First-principles data

[DFT (r2SCAN)] melt-quenched amorphous aluminum magnesium oxide (Mg/(Al+Mg) = 0.32) (remark: a learned potential made the glass): static dielectric constant ε0 = 8.860
[DFT (r2SCAN)] Sc5CSe4 (I4/mmm): electric field gradient Vzz at C = -2.80 ×10²¹ V/m², η of the EFG at C = 0.00
[DFT (r2SCAN)] cubic Laves phase YCo2(110) surface (Fd-3m), outermost layer YCo, subsurface Co: work function φ = 3.1 eV
[r2SCAN+U] cubic BaFeO3 (Pm-3m), Ba and Fe on each other's sites, charge: 0 (remark: ends as another defect, in which an exchanged atom lies far from the site that it was given): energy cost of swapping two nearby atoms = 5.63 eV
[DFT (r2SCAN)] YAcO2Se (P4mm): O 2p orbital occupancy per atom = 4.8, occupied O 2p band center relative to the valence band maximum = -2.54 eV, Se 4p orbital occupancy per atom = 4.7, occupied Se 4p band center relative to the valence band maximum = -1.04 eV
[r2SCAN + spin-orbit coupling] zinc-blende CdTe (F-43m), electrons: (PF/τ)_max (300 K) = 1.1 ×10¹⁰ W/(m K² s), (PF/τ)_max (600 K) = 3.1 ×10¹⁰ W/(m K² s), (PF/τ)_max (900 K) = 5.7 ×10¹⁰ W/(m K² s)
[MACE-MPA-0 (machine-learned potential)] PtPdFe3 (I4mm): E_form = -0.1 eV atom⁻¹
[hybrid DFT (HSE06)] Ca2Zn3In(010) surface (Cm), 6.8 Å thick layer: calculated energy gap = 0.0 eV
[DFT (r2SCAN)] MnFe3Ni2(001) surface (C2/m), 15.6 Å thick layer: magnetization M = 2.2 μ_B/atom
[MACE-MPA-0 (machine-learned potential)] FePt2Ga (I4/mmm) (remark: without LO-TO splitting): ω_max(Γ) = 177 cm⁻¹
[DFT (r2SCAN)] TiW (Pmma): d ln μ/d ln V of the magnetic moment μ = 1.68, B = 182 GPa
[DFT (r2SCAN)] AgZn6Ga8 (R-3): Ag 4d orbital occupancy per atom = 9.6, occupied Ag 4d band centre relative to EF = -5.99 eV, Zn 3d orbital occupancy per atom = 10, occupied Zn 3d band centre relative to EF = -7.82 eV, Ga 4s orbital occupancy per atom = 1.3, occupied Ga 4s band centre relative to EF = -6.05 eV